Within DFT (PBEsol), ordered Ba1.5Sr0.5N2Cl [P1] is found to have a cell volume (10 atoms) of 217.3 Å³.
AlCuHg2Te4 [I-42m] was studied in DFT (r2SCAN), where its unit cell volume (Z = 2) equals 499.0 Å³ and its volume per atom equals 31.19 Å³.